DFT results

r2SCAN run on tetragonal Zr2Ga [I4/mcm] finished: magnetic moment per formula unit = 0.00 μB
r2SCAN+rVV10 run on tetragonal La4O4TeS [P4/mmm] finished: magnetic moment per formula unit = 0.00 μB
r2SCAN run on hexagonal Tc2RuC [P6_3/mmc] finished: magnetic moment per formula unit = 0.00 μB
BEEF-vdW run on tetragonal FePd4Ni4 [I4/mmm] (remark: another spin order may be lower) finished: magnetic moment per formula unit = 7.0 μB
PBE+U run on CuGaO2 [P3m1] finished: magnetic moment per formula unit = 0.14 μB
r2SCANh run on CuAl2PN4 [I-42m] finished: magnetic moment per formula unit = 0.00 μB
r2SCAN run on tetragonal MnRu3 [P4/mmm] (remark: doubtful) finished: magnetic moment per formula unit = 0.00 μB
r2SCAN+rVV10 run on monoclinic ZnNiSb2S5 [P2_1/c] finished: magnetic moment per formula unit = 0.00 μB
r2SCAN+rVV10 run on RhZnSb [R-3m] finished: magnetic moment per formula unit = 0.00 μB
r2SCAN run on tetragonal ZnCN2 [I-4m2] finished: magnetic moment per formula unit = 0.00 μB
r2SCAN run on orthorhombic LuFe5Al7 [Imm2] finished: magnetic moment per formula unit = 10.36 μB
PBE+U run on orthorhombic Eu2Pd2Al [Fdd2] (remark: another spin order may be lower) finished: magnetic moment per formula unit = 14.34 μB
r2SCAN run on hexagonal SrCO3 [P6_3mc] finished: magnetic moment per formula unit = 0.00 μB
r2SCAN run on orthorhombic Sc5NbRu6 [Immm] finished: magnetic moment per formula unit = 0.00 μB
PBE run on tetragonal Ta2RePd [P4/mmm] finished: magnetic moment per formula unit = 0.00 μB
r2SCAN run on orthorhombic MgCo2O4 [Imma] finished: magnetic moment per formula unit = 0.00 μB
PBE+U run on hexagonal EuPb6F12Br2 [P-6] (remark: another spin order may be lower) finished: magnetic moment per formula unit = 6.99 μB
r2SCAN+rVV10 run on monoclinic LiCuNi2V2O8 [C2/m] finished: magnetic moment per formula unit = 0.00 μB
r2SCAN+rVV10 run on vacancy-ordered double perovskite Rb2ZrCl6 [Fm-3m] finished: magnetic moment per formula unit = 0.00 μB
r2SCAN+rVV10 run on orthorhombic SrCuInS3 [Cmcm] finished: magnetic moment per formula unit = 0.00 μB
r2SCAN run on trigonal BaSn2(BO3)2 [P-3] finished: magnetic moment per formula unit = 0.00 μB
PBEsol+SOC run on monoclinic K2IrBr6 [C2/m] finished: magnetic moment per formula unit = 0.04 μB
r2SCAN+rVV10 run on orthorhombic HoErB8 [Cmmm] (remark: 4f moments left out) finished: magnetic moment per formula unit = 0.00 μB
r2SCAN run on rhombohedral Fe3GaAl [R-3m] finished: magnetic moment per formula unit = 6.43 μB